First-principles data

r2SCAN meta-GGA run on MgSnS2 (Pnma) finished: net magnetic moment = 0.00 μB per formula unit
r2SCAN meta-GGA run on delta-FeAl3Si2 (Pbcn) finished: net magnetic moment = 0.00 μB per formula unit
r2SCAN meta-GGA run on tetragonal Sr3Ge2O7 (I4/mmm) finished: magnetic moment per formula unit = 0.00 μB
r2SCAN meta-GGA run on tetragonal beryllium molybdate (BeMoO4) (I-4) finished: magnetic moment per formula unit = 0.00 μB
r2SCAN+rVV10 run on orthorhombic Au4SiSe4 (Pban) finished: total magnetic moment = 0.00 μB per formula unit
r2SCAN meta-GGA run on tetragonal TiMn2C (I4/mmm) finished: total spin moment = 0.00 μB/formula unit
r2SCAN meta-GGA run on MgTaIrZn (F-43m) finished: net magnetic moment per f.u. = 0.00 μ_B
r2SCAN meta-GGA run on Mg3Au2Ga (P-3m1) finished: magnetic moment per formula unit = 0.00 μB
optB86b-vdW run on KTlCuCl3 (Cmcm) finished: total spin moment per formula unit = 0.00 μB
r2SCAN meta-GGA run on cubic Li5AlH2F6 (P4332) finished: magnetic moment per formula unit = 0.00 μB
r2SCAN+U run on Mg3MnO2(BO3)2 (C2/m) finished: net magnetic moment = 3.00 μB per formula unit
r2SCANh run on monoclinic Ca15CdGe16O48 (Cm) finished: magnetic moment = 0.00 μB per formula unit